Q: What does GGA-PBEsol give for vacancy-ordered double perovskite Br$_{6}$Cs$_{2}$Sn?
A: The cell volume (36 atoms) is 1262 Å³.

Q: What does optB88-vdW give for rock-salt NZr in No. 225?
A: The unit-cell volume (8 atoms) is 97.04 Å³.

Task: estimate the r²SCAN result for NaBiS2 in R-3m.
Answer: cell volume V (hexagonal axes) 286.7 Å³ and number of atoms in the cell 12

Task: estimate the r²SCAN result for WRh3Al2 in P4/mmm.
Answer: conventional cell volume (6 atoms) 81.82 Å³

Task: estimate the GGA-PBEsol result for hexagonal BeSTe$_{2}$Zn$_{2}$ in No. 186.
Answer: conventional cell volume (12 atoms) 275.7 Å³ and volume per atom 22.98 Å³

Q: What does r2SCAN+rVV10 give for triclinic C$_{8}$H$_{3}$Br$_{2}$NO$_{2}$ in No. 2?
A: The cell volume V (64 atoms) is 848.0 Å³.

Q: What does r²SCAN give for cubic AuGaZn in No. 216?
A: The unit-cell volume (Z = 4) is 220.2 Å³.

Task: estimate the GGA-PBEsol result for orthorhombic Al$_{2}$InNP$_{2}$ in No. 44.
Answer: cell volume 218.2 Å³ and number of atoms in the cell 12

Task: estimate the r2SCAN+rVV10 result for La5Cu3GaSi4BrF in R-3m.
Answer: unit cell volume (hexagonal axes, Z = 6) 2007 Å³ and volume per atom 22.30 Å³

Q: What does PBE+U give for calcite-type BFeO$_{3}$ in No. 167?
A: The unit cell volume (hexagonal axes, 30 atoms) is 279.3 Å³.

Q: What does r²SCAN give for orthorhombic Al$_{2}$Ca$_{4}$Cu$_{5}$Zn in No. 38?
A: The unit cell volume is 439.7 Å³, the number of atoms in the cell is 24 and the volume per atom is 18.32 Å³.

Task: estimate the GGA-PBEsol result for tetragonal LiNaSe in No. 129.
Answer: unit-cell volume (6 atoms) 130.1 Å³

Q: What does r²SCAN give for triclinic AgF$_{6}$Ra in No. 2?
A: The unit-cell volume (Z = 1) is 121.8 Å³.

Task: estimate the r²SCAN result for LiCoMnO4 in Imma.
Answer: unit cell volume 257.6 Å³ and number of atoms in the cell 28

Q: What does CHGNet 0.3.0 (machine-learned potential) give for monoclinic GaN$_{2}$Sc in No. 8?
A: The cell volume (16 atoms) is 203.0 Å³.

Q: What does r²SCAN give for orthorhombic Al$_{2}$NiY in No. 63?
A: The conventional cell volume is 283.4 Å³ and the number of formula units Z is 4.

Task: estimate the LDA result for rhombohedral S$_{3}$V$_{2}$ in No. 167.
Answer: volume of the conventional unit cell (hexagonal axes, 30 atoms) 439.3 Å³

Q: What does SevenNet-l3i5 (machine-learned potential) give for chalcopyrite CdSnAs2 in I-42d?
A: The unit-cell volume is 471.8 Å³ and the number of formula units Z is 4.

Task: estimate the r²SCAN result for monoclinic Ag$_{8}$AlGa$_{5}$ in No. 6.
Answer: volume of the unit cell 237.8 Å³, number of formula units Z 1 and volume per atom 16.98 Å³

Q: What does r²SCAN give for monoclinic CuLi$_{2}$O$_{7}$P$_{2}$ in No. 15?
A: The unit cell volume is 586.1 Å³ and the number of formula units Z is 4.

Q: What does GGA-PBEsol give for trigonal Ga$_{2}$NP in No. 156?
A: The volume of the conventional unit cell (4 atoms) is 62.07 Å³.

Q: What does PET-OMat-S (machine-learned potential) give for monoclinic Bi$_{2}$CuO$_{6}$V in No. 12?
A: The cell volume is 260.9 Å³ and the number of formula units Z is 2.

Q: What does AM05 give for cubic CuIn$_{2}$ in No. 225?
A: The volume of the unit cell is 247.7 Å³ and the number of formula units Z is 4.

Q: What does PBE0 give for cubic F$_{6}$InLu in No. 225?
A: The cell volume is 597.4 Å³, the number of atoms in the cell is 32 and the volume per atom is 18.67 Å³.

Task: estimate the GGA-PBEsol result for orthorhombic InSiTe$_{4}$TlZn in No. 23.
Answer: unit cell volume 457.3 Å³ and number of formula units Z 2

Q: What does r2SCAN+U give for Fe2O3 in Imma?
A: The unit-cell volume (80 atoms) is 889.6 Å³.

Q: What does MEAM (force field) give for Pt2Mo-type VNi2 in Immm (remark: doubtful: it relaxed to a cell whose proportions differ from the given one's by over 8%)?
A: The cell volume is 72.85 Å³ and the number of formula units Z is 2.

Q: What does GGA-PBEsol give for RaIrPtSe5O in P1?
A: The unit-cell volume (Z = 1) is 222.7 Å³.

Task: estimate the r2SCAN+D3(BJ) result for Ca2Rh3Li in R-3m.
Answer: cell volume V (hexagonal axes, 18 atoms) 313.1 Å³

Q: What does r²SCAN give for Ti5GaSb2 in I4/mcm?
A: The unit cell volume is 564.5 Å³, the number of formula units Z is 4 and the volume per atom is 17.64 Å³.

Task: estimate the GFN1-xTB (tight binding) result for orthorhombic Ge$_{2}$Sn in No. 44.
Answer: unit cell volume 320.5 Å³ and number of atoms in the cell 12

Q: What does r²SCAN give for w-AsB?
A: The volume of the unit cell (Z = 2) is 54.69 Å³.